DFT results

MoTiZr in Imma by r2SCAN meta-GGA → G 36.5 GPa, tensile modulus 101 GPa, Poisson ratio (ν) 0.38, ρ 7.04 g/cm3, bulk modulus B 145 GPa, elastic anisotropy (universal index) 1.2
PtSb2Sc6 in P-62m by r2SCAN meta-GGA → G 44.3 GPa, tensile modulus 113 GPa, Poisson ratio (ν) 0.27, ρ 5.79 g/cm3, bulk modulus B 82.0 GPa, elastic anisotropy (universal index) 0.25
Cu2Se3SnTeZn in Cm by r2SCAN meta-GGA → G 26 GPa, tensile modulus 68 GPa
HfPt2Si in Cmcm by r2SCAN meta-GGA → G 88 GPa, tensile modulus 234 GPa
NbPd4V in Pmmm by r2SCAN meta-GGA → G 76.8 GPa, tensile modulus 203 GPa, Poisson ratio (ν) 0.32, ρ 10.5 g/cm3, bulk modulus B 191 GPa, elastic anisotropy (universal index) 1.1
Al4C5Zr2 in R-3m by r2SCAN meta-GGA → G 138 GPa, tensile modulus 334 GPa, Poisson ratio (ν) 0.21, ρ 4.40 g/cm3, bulk modulus B 193 GPa, elastic anisotropy (universal index) 0.05
S3SeTi2 in R-3m by r2SCAN+rVV10 → G 19.6 GPa, tensile modulus 50.2 GPa, Poisson ratio (ν) 0.28, ρ 3.63 g/cm3, bulk modulus B 30.8 GPa, elastic anisotropy (universal index) 12
AsNa3Se3 in P213 by r2SCAN meta-GGA → G 11 GPa, tensile modulus 29 GPa
ReCo5 in Pmmn by r2SCAN meta-GGA → G 114 GPa, tensile modulus 295 GPa
F8Li4Zr in Pnma by r2SCAN meta-GGA → G 40.3 GPa, tensile modulus 101 GPa, Poisson ratio (ν) 0.25, ρ 3.51 g/cm3, bulk modulus B 67.7 GPa, elastic anisotropy (universal index) 0.10
CCr2Ga in R3m by r2SCAN meta-GGA → G 108 GPa, tensile modulus 259 GPa, Poisson ratio (ν) 0.20, ρ 6.76 g/cm3, bulk modulus B 144 GPa, elastic anisotropy (universal index) 0.05 [observed: CCr2Ga (MAX phase, P63/mmc): bulk modulus 188 GPa; CCr2Ga (P63/mmc): density 6.81 g/cm³ (theoretical density from lattice parameters)]
PtSnTb in Pnma by r2SCAN meta-GGA → G 46.3 GPa, tensile modulus 123 GPa, Poisson ratio (ν) 0.33, ρ 12 g/cm3, bulk modulus B 118 GPa, elastic anisotropy (universal index) 0.37
C8H9NO5S in P-1 by r2SCAN+rVV10 → G 6.4 GPa, tensile modulus 16.7 GPa, Poisson ratio (ν) 0.32, ρ 1.70 g/cm3, bulk modulus B 14.2 GPa, elastic anisotropy (universal index) 4.4
AuGe3Ni4Y2 in P-4m2 by r2SCAN meta-GGA → G 32.9 GPa, tensile modulus 91.3 GPa, Poisson ratio (ν) 0.39, ρ 8.47 g/cm3, bulk modulus B 132 GPa, elastic anisotropy (universal index) 1.6
Ag5CuF8 in I-4 by r2SCAN meta-GGA → G 13.5 GPa, tensile modulus 38.0 GPa, Poisson ratio (ν) 0.40, ρ 6.85 g/cm3, bulk modulus B 62.8 GPa, elastic anisotropy (universal index) 2.7
GaO4V in P-1 by r2SCAN meta-GGA → G 49 GPa, tensile modulus 128 GPa
CoMn2Pt in P4/mmm by r2SCAN meta-GGA → G 93.9 GPa, tensile modulus 241 GPa, Poisson ratio (ν) 0.28, ρ 11.4 g/cm3, bulk modulus B 186 GPa, elastic anisotropy (universal index) 0.54
NiSeCl in Pmmn by r2SCAN+rVV10 → G 25.2 GPa, tensile modulus 61.7 GPa, Poisson ratio (ν) 0.22, ρ 5.00 g/cm3, bulk modulus B 31.1 GPa, elastic anisotropy (universal index) 1.7
Ir13Si9Y4 in Pmmn by r2SCAN meta-GGA → G 96.6 GPa, tensile modulus 253 GPa, Poisson ratio (ν) 0.31, ρ 12.6 g/cm3, bulk modulus B 224 GPa, elastic anisotropy (universal index) 0.02
LaRh2GaGe in I4mm by r2SCAN meta-GGA → G 63.0 GPa, tensile modulus 161 GPa, Poisson ratio (ν) 0.27, ρ 8.61 g/cm3, bulk modulus B 118 GPa, elastic anisotropy (universal index) 0.23
LaB2C2 in I4/mcm by r2SCAN meta-GGA → G 117 GPa, tensile modulus 286 GPa, Poisson ratio (ν) 0.22, ρ 5.27 g/cm3, bulk modulus B 156 GPa, elastic anisotropy (universal index) 0.76
Sc5ZnGa4 in P4/mmm by r2SCAN meta-GGA → G 42.2 GPa, tensile modulus 108 GPa, Poisson ratio (ν) 0.29, ρ 5.09 g/cm3, bulk modulus B 84.2 GPa, elastic anisotropy (universal index) 3.7
AlCdF6Na in Pnma by r2SCAN meta-GGA → G 28.3 GPa, tensile modulus 74.1 GPa, Poisson ratio (ν) 0.31, ρ 4.09 g/cm3, bulk modulus B 61.8 GPa, elastic anisotropy (universal index) 0.90
Bi2Ge3S6 in R3m by r2SCAN+rVV10 → G 18.6 GPa, tensile modulus 46.6 GPa, Poisson ratio (ν) 0.25, ρ 5.45 g/cm3, bulk modulus B 28.3 GPa, elastic anisotropy (universal index) 2.0